SrNi₂Ir [R3̄m]
functional: r2SCAN
incompressibility: 95 GPa

ZrTi₂ZnC [P4/mmm]
functional: r2SCAN
incompressibility: 149 GPa

Mn₄GaAl₅ [C2/m]
functional: r2SCAN
incompressibility: 92 GPa

BaTb₂O₄ [Cmcm]
functional: r2SCAN
incompressibility: 124 GPa

Zr₆Pb₃C₄ [P6̄m2]
functional: r2SCAN
incompressibility: 113 GPa

BiPd₂F₁₁ [I4/mcm]
functional: r2SCAN
incompressibility: 86 GPa

Sc6BiSb2Se3 [C2/m]
functional: r2SCAN
incompressibility: 75 GPa

ScTi₃Sn₇SbO₁₆ [P2/m]
functional: r2SCAN
incompressibility: 68 GPa

Sn₂Se₂S [Immm]
functional: r2SCAN+rVV10
incompressibility: 36 GPa

SrPdCuZn [R3m]
functional: r2SCAN
incompressibility: 57 GPa

Mg₃Cd₃S₄Se₂ [P3m1]
functional: r2SCAN
incompressibility: 57 GPa

ThCr2Si2-type KNi2Se2 [I4/mmm]
functional: r2SCAN
incompressibility: 44 GPa

NbCoPd₇ [Imm2]
functional: r2SCAN
incompressibility: 191 GPa

TaCu₃ [Fm3̄m]
functional: PET-OMAD-S (machine-learned potential)
incompressibility: 176 GPa

Hf2TaS3Te3 [Cm]
functional: rVV10
incompressibility: 31 GPa

Ca₂CuNiGe₂ [P4̄m2]
functional: PET-OMat-S (machine-learned potential)
incompressibility: 58 GPa